Computed values

Ni2MnIn (Fm-3m) was studied in r2SCAN+D3, where its net magnetic moment equals 4.79 μB per formula unit.